Calculated properties

BaNi2Sc8O15 [Cmc21] by r2SCAN+U, quasi-harmonic to first order => α<sub>V</sub>/3 (300 K, r2SCAN+U) 7.8 ppm/°C, mean linear thermal expansion coefficient from 300 to 1000 K calculated with r2SCAN+U 9.21 ppm/°C, average Grüneisen parameter at room temperature (r2SCAN+U) 1.32, product of volumetric thermal expansion coefficient and isothermal bulk modulus at room temperature (r2SCAN+U) 3.52 MPa/K